DFT results

In the lab, KHg2 (α, KHg2 type, orthorhombic, Imma) shows a density of 7.95 g/cm³. KHg2 (P-62c) was studied in r2SCAN meta-GGA, where its density equals 7.78 g/cm³, its energy above competing phases equals 16 meV/atom, its cohesive energy equals 0.88 eV/atom and its states at Fermi level equals 0.52 per eV per atom.